Calculated properties

Formula & Functional & Drop in electron drift velocity from its peak to its value at twice the peak field [%] & Electron peak velocity v$_{peak}$ [10⁷ cm/s] & E-field to attain 90% of max. electron velocity [kV/cm] & Electron mobility parallel to the electric field (Monte Carlo) [cm2/V·s] & Threshold field E$_{th}$ for peak electron velocity [kV/cm] & Average energy per electron in an electric field of 100 kV/cm [eV] \\
\hline
chalcopyrite GaCuS$_2$ & ensemble Monte Carlo (on r2SCAN's valleys corrected by HSE06) & 30 & 1.74 & 27 & 1000 & 38 & 0.635 \\